Task: estimate the GGA-PBE result for Mn3RuS8 (R-3) (remark: another spin order may be lower).
Answer: total spin moment per formula unit 3.01 μB

Task: estimate the r²SCAN result for Hf2CN (P4/mmm).
Answer: net moment per formula unit 0.00 μB